Compound; Symmetry; System; Functional; Result
barium zinc oxide BaZn₂O₃; Immm; -; DFT (r2SCAN); calculated least direct gap 2.64 eV
Ag2HgGeS4; I-42m; (112) surface, ending in S over Ag2HgGe, from the bulk band edges; hybrid DFT (HSE06); surface ionization energy 7.27 eV